{"formula": "tetragonal ordered Hf0.25Zr0.75S2", "sg": "P-4m2", "xc": "DFT (PBEsol)", "remark": "doubtful: it includes the strain energy of another functional's geometry", "formation energy [eV per atom]": -1.40}
{"formula": "B6As3S", "sg": "P-3m1", "xc": "r2SCAN+rVV10", "ρ [g/cm^3]": 3.63, "cohesive energy E_c [eV per atom]": 5.14}